Sr2Pt4Si2As (I-4m2) | r2SCAN meta-GGA | plasma frequency: 2.86 eV | rms Fermi velocity: 4.50 ×10⁵ m/s | resistivity times mean free path: 29.6 ×10⁻¹⁶ Ω m² | lowest plasma frequency: 1.92 eV | highest plasma frequency: 3.23 eV | resistivity times mean free path along best axis: 23.0 ×10⁻¹⁶ Ω m²
LaY2TaO7 (lanthanum yttrium tantalum oxide) (Cmcm), (011) facet, O-terminated, with 2 O beneath | r2SCAN meta-GGA | outer atoms move out from slab middle (O): -0.06 Å
La4GeSbTe2 (P2/m) | r2SCAN+rVV10 | states at Fermi level with spin-orbit coupling: 0.29 per eV per atom
CoAl2Si2 (cobalt aluminum silicide) (C2/m), (010) facet, 5.5 Å thick film | vdW-DF3-opt1 (remark: doubtful: it includes the strain energy of another functional's geometry) | surface energy: 1.55 J/m²
C2 Ni5Ge3(100) on F-43m AlSb(110) | r2SCAN+rVV10 (remark: this method failed a lab check: work of separation) | work of separation: 2.12 J/m²
Al7P5As2 (I-4m2) | r2SCAN meta-GGA (remark: doubtful) | mean electron effective mass: 0.43 electron masses
intermetallic TiNb4In (Cmmm) | r2SCAN meta-GGA | net magnetic moment: 0.00 μB per atom
Mo0.75W0.25Se2 on PtTeSe | r2SCAN+rVV10 with HSE06 band edges (remark: this method failed a lab check: barrier for holes) | hole barrier from the lower sheet into the upper: -0.0801 eV
RbCa4P2As (P4/mmm) | DFT-LDA | hole mass (harmonic mean over directions): 0.399 m_e
BaNb3S6 (barium niobium sulfide) (P6_3/mcm) | r2SCAN meta-GGA | states at the Fermi level per eV per atom of its element (Ba 5d): 0.098 | states at the Fermi level per eV per atom of its element (Nb 4d): 0.95 | states at the Fermi level per eV per atom of its element (S 3p): 0.092
K2CdZn2O4 (potassium cadmium zinc oxide) (C2/m) | r2SCAN meta-GGA | electron density of states mass: 0.36 m_e | effective density of conduction states at 300 K: 5.5e+18 per cm³ | distance to the next conduction band: 2.90 eV | hole mass: 2.0 m_e | hole density of states mass: 8.7 m_e | effective density of valence states at 300 K: 6.4e+20 per cm³
CsZnAs (cesium zinc arsenide) (P6_3/mmc) | DFT (PBEsol) (remark: without LO-TO splitting) | highest zone-center phonon frequency: 235 cm⁻¹
amorphous La2O3–Nb2O5–ZrO2 (33.3 mol% La2O3, 25.4 mol% Nb2O5, 41.3 mol% ZrO2) | r2SCAN meta-GGA (remark: a learned potential made the glass) | static dielectric constant: 21.7
SrZr6O2F22 (P6_3mc), Nb atom occupying a Zr lattice site (NbZr), multiplicity 6, Wyckoff letter c, fractional position 0.17, 0.83, 0.38 | r2SCAN with HSE06 band edges (remark: The perfect crystal gains by a distortion that a defect or a carrier set off in another calculation, so it is probably unstable at 0 K, and these numbers are for the undistorted form) | zero phonon line (hole capture at charge 0): 4.34 eV | relaxation energy (hole capture at charge 0): 1.32 eV | mean phonon energy (hole capture at charge 0): 68 meV | lower bound on the Huang Rhys factor (hole capture at charge 0): 19.4 | emission peak if radiative (hole capture at charge 0): 3.02 eV
intermetallic Ti3Ga (I4/mmm) | r2SCAN meta-GGA | electrons per atom (filled shells, Ti 3d): 2.9 | band centre from the Fermi level (filled shells, Ti 3d): -1.26 eV | electrons per atom (filled shells, Ga 4s): 1.2 | band centre from the Fermi level (filled shells, Ga 4s): -6.92 eV | electrons per atom (filled shells, Ga 4p): 2.7 | band centre from the Fermi level (filled shells, Ga 4p): -2.53 eV
NH4(HF)4F (I4_1/a) | r2SCAN+rVV10 | distance to the next valence band: 0.00 eV